Calculated properties

compound; symmetry; system; measured; method; remark; result
W3U2Si4; P2_1/c; -; -; the free ion's multiplets; -; free f ion's effective moment at 300 K 3.7 μB
LiSClO3; P1; -; -; r²SCAN; -; magnetic moment 0.0 μB per atom
Pt2Nb; Immm; -; -; LDA; -; calculated band gap 0.0 eV
OsPdP6; C2/m; -; -; PBEsol, Reuss's bound at 300 K; -; Reuss bulk modulus at 300 K by PBEsol 157.5 GPa
Mn2KAsS; I4mm; -; -; HSE06; -; calculated band gap 1.6 eV
Ti4Cr3YO12; Im-3; -; -; r2SCAN+U; the magnetic order is undecided; "largest atomic moment 3.08 μB; magnetisation 0.28 T; size of the spin polarisation at Fermi level 86 %; lead of parallel spins over the best other order -4.6 meV per magnetic atom"
cubic CdS; F-43m; -; band gap 2.5 eV (cubic, direct); HSE06@PBE; -; calculated band gap 2.0 eV
MgBC; P-6m2; neutral C-on-B antisite, 36-atom cell, from the pure elements; -; PBEsol; -; formation energy 2.3 eV